## C22H28N2O4 (P-1)
r2SCAN+rVV10 results
E_above_hull: 173 meV atom⁻¹
energy of cohesion: 4.76 eV atom⁻¹
mass density: 1.36 g/cm^3

## Gd2Mg2O5 (Cmcm)
r2SCAN results
mass density: 6.59 g/cm^3
decomposition energy (negative if stable): 166 meV atom⁻¹
energy of cohesion: 6.08 eV atom⁻¹

## Bi2O2Se (I4/mmm), +0.5% uniaxial strain along [100]
r2SCAN results
strain energy per atom: 0.196 meV atom⁻¹
uniaxial normal stress (compression negative): 0.657 GPa

## amorphous silicon calcium aluminum oxynitride (Si0.58Ca0.37Al0.05O0.737N0.579)
r2SCAN+rVV10 results
remark: a learned potential made the glass
ρ: 2.87 g/cm^3

## FePd4Au3 (P4/mmm)
r2SCAN results
magnetic moment per atom: 0.5 μ_B/atom

## Ba0.35Sr0.65MoO4 (I4_1/a), statistically disordered mixed crystal
r2SCAN results
formation energy from the elements: -2.8 eV atom⁻¹

## SnSe (P2_1/m), uniaxial strain ε = -3% along [100]
vdW-DF-C09 results
harmonic average of the effective mass of holes over crystal directions: 0.092 m₀
expt.: unstrained SnSe (orthorhombic, Pnma): hole mass = 0.15 m_e (density-of-states)

## PbGeS2 (R3m)
r2SCAN+rVV10 results
average volume per atom: 23 A^3/atom

## Y2HfO5 (P-1)
r2SCAN results
mass density: 6.53 g/cm^3
energy of cohesion: 7.40 eV atom⁻¹

## SrAg2GeS4 (I222), (010) facet
r2SCAN+rVV10 results
surface energy: 0.5 J/m2

## Fe3Rh4Si (I4/mmm)
r2SCAN results
mass density: 9.649 g/cm^3
mean NN distance: 2.547 Å
lattice constant a: 4.082 Å
lattice parameter c: 12.54 Å
average nearest-neighbor distance at the 12-coordinate Rh site: 2.679 Å

## hexagonal tungsten bronze-type AlF3, H interstitial defect (H_i)
HSE06 results
transition level ε(+1/0) measured from the VBM: 7.00 eV
transition level ε(+1/0) measured down from the CBM: 3.25 eV
transition level ε(0/-1) measured from the VBM: 7.44 eV
transition level ε(0/-1) measured down from the CBM: 2.82 eV

## TaOI2Cl (C2/m)
HSE06 results
theoretical band gap: 2.2 eV

## La3BiTe3 (R-3)
HSE06 + SOC results
intrinsic σ/τ along the a axis at 300 K: 0.00015 ×10¹⁸ per Ω m s
intrinsic σ/τ along the a axis at 600 K: 0.048 ×10¹⁸ per Ω m s
intrinsic σ/τ along the a axis at 900 K: 0.40 ×10¹⁸ per Ω m s
intrinsic σ/τ along c at 300 K: 9.3e-05 ×10¹⁸ per Ω m s
intrinsic σ/τ along c at 600 K: 0.033 ×10¹⁸ per Ω m s
intrinsic σ/τ along c at 900 K: 0.30 ×10¹⁸ per Ω m s

## Sr4Cu2O7 (P2_1/c)
derived from AMSET without the carriers' screening of phonons (r2SCAN's bands fitted to HSE06's, with spin-orbit coupling), and from the phonons' Boltzmann equation (r2SCAN+U) results
peak n-type ZT at 900 K with the lattice thermal conductivity scaled from 300 K: 0.040

## Pt3AgCu8 (Pmmm), Au-for-Cu substitution (Au_Cu) (site 4 of 5), 1 out of 32
r2SCAN results
substitution energy E_sub: 0.4 eV